Q: What does hybrid DFT (HSE06) give for HfNa2TeO6 (P21/c)?
A: The net magnetisation is 0.00 μB per formula unit.

Task: estimate the DFT (r2SCAN) result for SnTa4 (C2/m).
Answer: total magnetic moment 0.00 μB per formula unit

Task: estimate the DFT (PBE) result for RhFe3N (Pm-3m).
Answer: magnetic moment per formula unit 7.15 μB

Q: What does DFT (r2SCAN) give for NiCoMn (I4mm)?
A: The net moment per formula unit is 0.00 μB.

Q: What does DFT (r2SCAN) give for La2Mg2Te5 (P42/nmc)?
A: The net magnetic moment is 0.00 μB/formula unit.

Q: What does DFT (r2SCAN) give for Au5Os4Re5Hf12 (C2/m)?
A: The magnetic moment is 0.00 μB/formula unit.

Q: What does DFT (PBE) give for Zn2CuPd (Fm-3m)?
A: The total spin moment is 0.00 μB per formula unit.

Q: What does DFT (r2SCAN) give for SnCdAg2Te4 (I-4)?
A: The magnetic moment is 0.00 μB/formula unit.